crystal & symmetry & functional & wavelength (dip in reflectance) [nm] & reflectance (dip in reflectance) [%] \\
\hline
Ca3Au4Sn4 & Immm & r2SCAN & 400 & 54 \\
Ca6Ir7Al16 & Fm-3m & r2SCAN & 460 & 28 \\
Nb4ZnInC2 & P-6m2 & r2SCAN & 540 & 45 \\
Rh2InSi & P4/mmm & r2SCAN & 720 & 45 \\
CaZn2Al & Cmcm & r2SCAN & 530 & 58 \\
Ti2RuAl & P4/mmm & r2SCAN & 410 & 51 \\
Y8PtP3Se4 & R-3m & r2SCAN & 690 & 17 \\
MgTaRhIr & I-4m2 & r2SCAN & 420 & 46 \\
YRuRhSn & F-43m & r2SCAN & 570 & 41 \\
TiNbFe2 & P4/mmm & r2SCAN & 480 & 51 \\
Ni2IrPd & R-3m & r2SCAN & 460 & 64 \\
BaZn5 & P6/mmm & r2SCAN & 720 & 61 \\
ZrNb2C3 & Immm & r2SCAN & 520 & 30 \\
Ba2Ag3Al4Ge & P-4m2 & r2SCAN & 460 & 47 \\
Sc4SbN3 & P63/mmc & r2SCAN & 430 & 20 \\
La2MgAl & P4/mmm & r2SCAN & 480 & 57 \\
BaMgPt2Ga & I-4m2 & r2SCAN & 480 & 41 \\
Ru2RhAl3 & Cmmm & r2SCAN & 600 & 32 \\
La3Mg4Ge4 & Immm & r2SCAN & 630 & 42 \\
CaAuSi & Imm2 & r2SCAN & 460 & 41 \\
PdTi3S6 & P-31c & r2SCAN & 470 & 32 \\
NiCuSn4 & P4/mmm & r2SCAN & 410 & 60 \\
SrMg2Rh2B & P4/mmm & r2SCAN & 580 & 37 \\
Mg4Cu3Au & P4/mmm & r2SCAN & 610 & 77 \\
PrRh2B2C & I4/mmm & r2SCAN & 620 & 48 \\
Ga3Ge & I4/mmm & r2SCAN & 670 & 86 \\
Ba2AuAl6Si4 & R-3m & r2SCAN & 720 & 38 \\
Hf2Pd8P & Immm & r2SCAN & 700 & 44 \\
SrYB12 & P4/mmm & r2SCAN & 720 & 8 \\
TaPd5Al4 & P4/mmm & r2SCAN & 460 & 29 \\
HfTaMo & Imma & r2SCAN & 720 & 57 \\
Pd2PtSe6 & C2/m & r2SCAN+rVV10 & 530 & 49 \\